We ran r2SCAN+D3(BJ) on a neutral silver vacancy (VAg) in MgPtPdAg (space group Pmmm) (32-atom cell, μi = μi(pure element)) and found that its formation energy is 1.57 eV.
We ran r²SCAN on FeCo11 (space group P-3m1) and found that its density is 8.93 g/cm³, its cohesive energy is 4.73 eV/atom and its states at Fermi level is 0.59 per eV per atom.